Computed values

Ba4Nb12O19 (space group I4/mmm)
functional: r2SCAN meta-GGA
magnetic moment: 0.00 μB/formula unit

ScTi6C3 (space group R-3m)
functional: r2SCAN meta-GGA
magnetic moment: 0.00 μB/formula unit

MoCo3Ga2 (space group P4/mmm)
functional: r2SCAN meta-GGA
magnetic moment: 0.00 μB/formula unit

Ti2CCl2 (space group R-3m)
functional: rev-vdW-DF2
magnetic moment: 0.00 μB/formula unit

Ga2Al3SI9 (space group P-1)
functional: r2SCAN meta-GGA
magnetic moment: 0.00 μB/formula unit

Na4CuF6 (space group P-1)
functional: r2SCAN meta-GGA
remark: the magnetic order is undecided
magnetic moment: 1.00 μB/formula unit

chalcopyrite ZnSnSb2
functional: r²SCAN+rVV10
magnetic moment: 0.00 μB/formula unit

Nb6V3Ni3C2 (space group Imm2)
functional: r2SCAN meta-GGA
magnetic moment: 0.00 μB/formula unit

CaY2Al6 (space group I41/amd)
functional: r2SCAN meta-GGA
magnetic moment: 0.00 μB/formula unit

CsKCuPO4 (space group P212121)
functional: r2SCAN meta-GGA
magnetic moment: 0.00 μB/formula unit

CsC2N3 (space group R3)
functional: r2SCAN meta-GGA
magnetic moment: 0.00 μB/formula unit

Zr2TiCo6Sn3 (space group Immm)
functional: r²SCAN+rVV10
remark: another spin order may be lower
magnetic moment: 6.0 μB/formula unit

rhodochrosite (MnCO3)
functional: DFT-LDA
magnetic moment: 0.00 μB/formula unit

EuMg5 (space group F-43m)
functional: HSE12s
remark: another spin order may be lower
magnetic moment: 7.15 μB/formula unit

BaGa4Se7 (space group Pmn21)
functional: r²SCAN+rVV10
magnetic moment: 0.00 μB/formula unit

IrCo3 (space group Cmmm)
functional: DFT-LDA
magnetic moment: 4.84 μB/formula unit

PuTc2Ge2C (space group P4/mmm)
functional: r2SCAN meta-GGA
magnetic moment: 5.5 μB/formula unit

W4Fe5B6 (space group P4/mbm)
functional: r2SCAN meta-GGA
magnetic moment: 7.70 μB/formula unit

NbV3O8 (space group Cm)
functional: r²SCAN+U
magnetic moment: 0.00 μB/formula unit

Ba2AlRuO6 (space group P-3m1)
functional: r2SCAN meta-GGA
magnetic moment: 0.00 μB/formula unit

wurtzite ZnS
functional: HSE06 hybrid DFT
magnetic moment: 0.00 μB/formula unit

W3Mn (space group R-3m)
functional: DFT (PBE)
remark: another spin order may be lower
magnetic moment: 1.39 μB/formula unit

LuPtP (space group P-6m2)
functional: r2SCAN meta-GGA
magnetic moment: 0.00 μB/formula unit

CsLuW2O8 (space group P-3m1)
functional: HSE06 hybrid DFT
magnetic moment: 0.00 μB/formula unit